DFT results

Task: estimate the rVV10 result for chalcopyrite AgInSe2 (space group I-42d, #122).
Answer: a-axis lattice constant 6.231 Å and cell length c 12.069 Å
As measured, AgInSe2 (I-42d) has a = 6.102, c = 11.69 Å (chalcopyrite, 298 K).

Q: What does DFT-PBEsol give for Cr2Co3 (space group I4/mmm) (at 5 GPa)?
A: The a-axis lattice constant is 2.427 Å, the cell length c is 17.23 Å, the theoretical density is 9.189 g/cm³, the mean nearest-neighbour (NN) spacing is 2.426 Å, the distance from chromium to the closest atom in its first coordination shell is 2.427 Å and the d_max from Cr to its first coordination shell is 2.437 Å.